DFT results

## amorphous B$_{10}$Co$_{15}$Fe$_{75}$
DFT (r2SCAN) results
remark: a learned potential made the glass; some cells are partly ordered
vibrational entropy at 300 K: 3.28 k_B per atom
zero-point energy: 42.3 meV/atom

## amorphous Ge60Ta40 oxide
r2SCAN+rVV10 results
remark: a learned potential made the glass
vibrational entropy at 300 K: 2.33 k_B per atom
zero-point energy: 76.4 meV/atom

## amorphous Ti$_{0.42}$Al$_{0.29}$Hf$_{0.29}$O$_{1.855}$
r2SCAN+rVV10 results
remark: a learned potential made the glass
vibrational entropy at 300 K: 2.03 k_B per atom
zero-point energy: 77.3 meV/atom

## amorphous Ta$_{0.68}$Hf$_{0.32}$O$_{2.34}$
r2SCAN+rVV10 results
remark: a learned potential made the glass
vibrational entropy at 300 K: 2.48 k_B per atom
zero-point energy: 70.7 meV/atom

## amorphous Al$_{0.7}$Hf$_{0.18}$Si$_{0.12}$O$_x$N$_y$ (N/(N+O) = 0.5)
r2SCAN+rVV10 results
remark: a learned potential made the glass
vibrational entropy at 300 K: 1.66 k_B per atom
zero-point energy: 89.9 meV/atom

## amorphous Ti65Zr35 oxide
r2SCAN+rVV10 results
remark: a learned potential made the glass
vibrational entropy at 300 K: 2.12 k_B per atom
zero-point energy: 72.6 meV/atom

## amorphous In$_{0.59}$Hf$_{0.24}$Si$_{0.17}$O$_{1.705}$
r2SCAN+rVV10 results
remark: a learned potential made the glass
vibrational entropy at 300 K: 2.50 k_B per atom
zero-point energy: 69.8 meV/atom

## amorphous Si$_{0.59}$Sr$_{0.33}$Ca$_{0.08}$O$_{1.59}$
r2SCAN+rVV10 results
remark: a learned potential made the glass
vibrational entropy at 300 K: 2.20 k_B per atom
zero-point energy: 86.2 meV/atom

## amorphous Al$_{0.6}$Hf$_{0.28}$Si$_{0.12}$O$_x$N$_y$ (N/(N+O) = 0.3)
r2SCAN+rVV10 results
remark: a learned potential made the glass
vibrational entropy at 300 K: 1.82 k_B per atom
zero-point energy: 86.5 meV/atom

## amorphous Hf88Te12 oxide
r2SCAN+rVV10 results
remark: a learned potential made the glass
vibrational entropy at 300 K: 2.51 k_B per atom
zero-point energy: 66.6 meV/atom

## amorphous Ni$_{28}$Si$_{14}$W$_{58}$
DFT (r2SCAN) results
remark: a learned potential made the glass
vibrational entropy at 300 K: 3.99 k_B per atom
zero-point energy: 33.8 meV/atom

## amorphous W71Zr29
DFT (r2SCAN) results
remark: a learned potential made the glass; some cells are partly ordered
vibrational entropy at 300 K: 4.61 k_B per atom
zero-point energy: 25.4 meV/atom

## amorphous In$_{0.47}$Hf$_{0.27}$Sn$_{0.19}$W$_{0.07}$O$_{1.835}$
r2SCAN+rVV10 results
remark: a learned potential made the glass
vibrational entropy at 300 K: 2.57 k_B per atom
zero-point energy: 65.2 meV/atom

## amorphous As$_{22}$Ge$_{29}$Sb$_{19}$Te$_{30}$
r2SCAN+rVV10 results
remark: a learned potential made the glass
vibrational entropy at 300 K: 5.23 k_B per atom
zero-point energy: 23.0 meV/atom

## amorphous Ga14Ge11S75
r2SCAN+rVV10 results
remark: a learned potential made the glass
vibrational entropy at 300 K: 3.73 k_B per atom
zero-point energy: 42.2 meV/atom

## amorphous C$_{0.65}$H$_{0.21}$Si$_{0.14}$ (1.864 g/cc)
r2SCAN+rVV10 results
remark: a learned potential made the glass
vibrational entropy at 300 K: 0.959 k_B per atom
zero-point energy: 172 meV/atom

## amorphous Fe$_{73}$Hf$_9$P$_{18}$
DFT (r2SCAN) results
remark: a learned potential made the glass
vibrational entropy at 300 K: 3.55 k_B per atom
zero-point energy: 38.5 meV/atom

## amorphous Ge43Te33Se24
r2SCAN+rVV10 results
remark: a learned potential made the glass
vibrational entropy at 300 K: 5.24 k_B per atom
zero-point energy: 23.2 meV/atom

## amorphous As$_{38}$Ge$_{29}$Se$_{33}$
r2SCAN+rVV10 results
remark: a learned potential made the glass
vibrational entropy at 300 K: 4.59 k_B per atom
zero-point energy: 28.4 meV/atom

## amorphous Ge$_{17}$Se$_{69}$Sn$_{14}$
r2SCAN+rVV10 results
remark: a learned potential made the glass
vibrational entropy at 300 K: 5.00 k_B per atom
zero-point energy: 26.4 meV/atom

## amorphous Ge13Se62Te25
r2SCAN+rVV10 results
remark: a learned potential made the glass
vibrational entropy at 300 K: 5.36 k_B per atom
zero-point energy: 23.8 meV/atom

## amorphous Si$_{0.66}$Al$_{0.17}$B$_{0.17}$O$_x$N$_y$ (N/(N+O) = 0.54)
r2SCAN+rVV10 results
remark: a learned potential made the glass
vibrational entropy at 300 K: 1.37 k_B per atom
zero-point energy: 111 meV/atom

## amorphous Sb19As9Te65Se7
r2SCAN+rVV10 results
remark: a learned potential made the glass
vibrational entropy at 300 K: 6.00 k_B per atom
zero-point energy: 17.7 meV/atom

## amorphous Hf$_{0.76}$Ti$_{0.24}$O$_2$
r2SCAN+rVV10 results
remark: a learned potential made the glass
vibrational entropy at 300 K: 2.35 k_B per atom
zero-point energy: 69.5 meV/atom

## amorphous Si60Na33B7 oxide
r2SCAN+rVV10 results
remark: a learned potential made the glass
vibrational entropy at 300 K: 2.04 k_B per atom
zero-point energy: 94.2 meV/atom

## amorphous Ge$_{22}$Sb$_{39}$Te$_{39}$
r2SCAN+rVV10 results
remark: a learned potential made the glass
vibrational entropy at 300 K: 5.69 k_B per atom
zero-point energy: 19.4 meV/atom

## amorphous Si$_{0.5}$B$_{0.45}$Li$_{0.05}$O$_{1.7}$
r2SCAN+rVV10 results
remark: a learned potential made the glass; the cells have voids
vibrational entropy at 300 K: 1.66 k_B per atom
zero-point energy: 115 meV/atom

## amorphous Ge28Si20Te30Se22
r2SCAN+rVV10 results
remark: a learned potential made the glass
vibrational entropy at 300 K: 4.69 k_B per atom
zero-point energy: 30.8 meV/atom

## amorphous W$_{0.5}$B$_{0.4}$Ti$_{0.1}$
DFT (r2SCAN) results
remark: a learned potential made the glass
vibrational entropy at 300 K: 2.92 k_B per atom
zero-point energy: 59.3 meV/atom

## amorphous As$_{18}$Ge$_{16}$P$_7$Se$_{59}$
r2SCAN+rVV10 results
remark: a learned potential made the glass
vibrational entropy at 300 K: 4.75 k_B per atom
zero-point energy: 29.4 meV/atom